Computed values

PET-OMat-S (machine-learned potential) run on Bi1 Cd2 Na2 P1 (Cm, No. 8) finished: volume of the unit cell = 319.7 Å³, number of atoms in the cell = 12
r2SCAN run on Hf6 Mo1 Si1 (Pm-3, No. 200) finished: volume of the unit cell (8 atoms) = 158.5 Å³
optB88-vdW run on Rh2O3 (R-3c) finished: volume of the unit cell (hexagonal axes, Z = 6) = 326.8 Å³
PBEsol run on C1 N2 Nb1 Ta5 (P3m1, No. 156) finished: volume of the unit cell (9 atoms) = 120.4 Å³
HSE06 run on CdIn2Se4 (I4/m) finished: volume of the unit cell (14 atoms) = 422.3 Å³
PBEsol run on Ga5N2As2Sb (R3m) finished: volume of the unit cell (hexagonal axes) = 568.6 Å³, number of formula units Z = 3, volume per atom = 18.95 Å³
r²SCAN+rVV10 run on H6 Hf1 Na2 O6 (R-3, No. 148) finished: volume of the unit cell (hexagonal axes) = 423.9 Å³, number of atoms in the cell = 45, volume per atom = 9.420 Å³
SevenNet-l3i5 (machine-learned potential) run on Hf1 O4 Ti1 (Pc, No. 7) (remark: doubtful) finished: volume of the unit cell (12 atoms) = 136.2 Å³